| crystal | symmetry | functional | total magnetic moment [μB/formula unit] |
|---|---|---|---|
| Y3SiTe2 | Immm | r2SCAN+rVV10 | 0.00 |